Computed values

At the DFT-PBEsol level, hexagonal BaZnIn (P63/mmc) shows a volume of the conventional unit cell (12 atoms) of 350.1 Å³.

According to N12, Ti3Cu (Pm-3n) has a unit cell volume of 120.9 Å³ and a number of atoms in the cell of 8.

According to r2SCAN+rVV10, EuHgPb (P63mc) has a unit cell volume (Z = 2) of 170.2 Å³.

According to DFT-HSE06, monoclinic InGa2AlSe6 (C2/c) has a volume of the conventional unit cell of 955.2 Å³, a number of atoms in the cell of 40 and a volume per atom of 23.88 Å³.